Q: What does r2SCAN give for monoclinic Zn5GaAl6 (#10)?
A: The Zn 3d orbital occupancy per atom is 9.9, the centroid of the occupied Zn 3d PDOS (E_F = 0) is -7.99 eV, the Ga 4s orbital occupancy per atom is 1.2, the centroid of the occupied Ga 4s PDOS (E_F = 0) is -6.13 eV, the Ga 4p orbital occupancy per atom is 2.4 and the centroid of the occupied Ga 4p PDOS (E_F = 0) is -4.62 eV.

Q: What does r2SCAN with HSE06 band edges give for an interstitial H atom in tetragonal SrTiN2 (#129) (at the defect's most favorable μ limit)?
A: The defect formation energy with E_F halfway between the VBM and CBM is 0.38 eV.

Task: estimate the r2SCAN+rVV10 result for the (13-3) surface of monoclinic HgBe2Te3 (#9).
Answer: E_surf 0.42 J/m2

Q: What does BEEF-vdW give for rhombohedral Ti2GaN (#166)?
A: The ρλ figure of merit for basal-plane transport is 16.11 10⁻¹⁶ Ω m² and the ρλ along the c-axis is 15.42 10⁻¹⁶ Ω m².

Q: What does r2SCAN give for Y2Co3Al9 (Cmcm)?
A: The elastic tensor component C11 is 249 GPa, the elastic tensor component C12 is 79.3 GPa, the elastic tensor component C13 is 47.8 GPa, the elastic tensor component C22 is 238 GPa, the elastic tensor component C23 is 70.2 GPa and the elastic tensor component C33 is 205 GPa.

Task: estimate the r2SCAN result for orthorhombic Hf2Fe2Co5 (#69).
Answer: DOS at the Fermi level (SOC included) 0.65 per eV per atom and cohesive energy including spin-orbit coupling 5.13 eV per atom

Q: What does r2SCAN+rVV10 give for HfH2(101) grown on ZnO(11-20) (remark: this method failed a lab check: work of separation)?
A: The work of separation per unit area is 1.87 J/m2.

Task: estimate the TM result for triclinic C16H11BrO (#1).
Answer: calculated direct gap E_g,dir 2.268 eV

Task: estimate the r2SCAN result for cubic Ba2GaTaO6 (#225) (temp. 300 K).
Answer: 50% thermal conductivity accumulation frequency at 100 nm grain size 120 cm⁻¹ and 90% thermal conductivity accumulation frequency at 100 nm grain size 340 cm⁻¹

Q: What does r2SCAN+rVV10 give for orthorhombic Ca(ClO2)2 (#68) (temp. 600 K)?
A: The phonon thermal conductivity along the a axis is 3.0 W/(m K).

Q: What does r2SCAN give for InGa2N3 (Cmc21)?
A: The u_rms(N) along a at 298 K is 0.066 Å, the rms vibrational amplitude of N in the b direction at 298 K is 0.066 Å and the square root of the c-axis mean-square displacement (MSD) of N at 298 K is 0.068 Å.

Task: estimate the r2SCAN result for trigonal LiBF4 (#152) (remark: signs depend on the cell's orientation).
Answer: electronic part of the linear electro-optic coefficient r41 0.00 pm/V and electronic part of the linear electro-optic coefficient r11 -0.10 pm/V

Q: What does vdW-DF-cx give for a Mn-on-Cr substitution in tetragonal CrN (#139) (1 in every 16 substituted) (remark: doubtful: the moment doesn't fit the electron count, so bands are partly filled on this k-mesh)?
A: The total spin moment m_s of the cell is 0.648 Bohr magnetons and the largest local magnetic moment (spin contribution) is 2.838 Bohr magnetons.

Q: What does r2SCAN give for tetragonal Y4Rh3Au (#123)?
A: The ħω_p (intraband, unscreened) is 4.86 eV, the lowest plasmon frequency is 11.39 eV, the localised surface plasmon Q factor (−ε_1/ε_2) for 633 nm light is 0.74, the solar absorptance α_s (opaque) is 39 %, the visible light transmittance of a 10 nm film is 51 % and the hyperbolic window width is 0.00 eV.

Task: estimate the r2SCAN+rVV10 result for the (001) surface of tetragonal YZrRu2 (#123).
Answer: work function Φ 2.63 eV

Task: estimate the r2SCAN result for Sr4Ca (R-3m).
Answer: elastic tensor component C11 29.7 GPa, elastic tensor component C12 7.2 GPa and elastic tensor component C33 30.1 GPa

Q: What does r2SCAN give for orthorhombic PtAg8Au2 (#71)?
A: The mean Pt Bader volume is 19.9 Å³, the mean Ag Bader volume is 17.1 Å³ and the mean Au Bader volume is 19.8 Å³.

Q: What does r2SCAN+rVV10 give for amorphous Zr18Hf15.3O66.7 (remark: a learned potential made the glass)?
A: The mass density (ρ) is 7.14 g/cm3.

Q: What does r2SCAN give for hexagonal Co6CuP4 (#187)?
A: The average volume per atom is 10.9 Å3/atom.

Q: What does r2SCAN give for monoclinic Sr4Rh2Zn3 (#12)?
A: The distance between the nearest rhodium and zinc atoms is 2.53 Å and the distance between the nearest strontium and rhodium atoms is 2.91 Å.

Q: What does r2SCAN+rVV10 give for the Cr3Se4 bilayer (remark: this method failed a lab check: work of separation)?
A: The separation energy per unit area is 0.372 J/m2.

Q: What does r2SCANh give for tetragonal BeTaNF4 (#129)?
A: The calculated bandgap is 3.08 eV.

Task: estimate the HSE06 result for monoclinic Li4MnSiO6 (#5).
Answer: calculated bandgap 4.38 eV

Task: estimate the r2SCAN with HSE06 band edges result for the O vacancy in hexagonal Sr4Nb2O9 (#176) (Wyckoff 12i, x = 0.08, y = 0.35, z = 0.6, growth conditions giving the defect its lowest formation energy) (remark: further charges may be stable).
Answer: defect formation energy with E_F halfway between the VBM and CBM -0.31 eV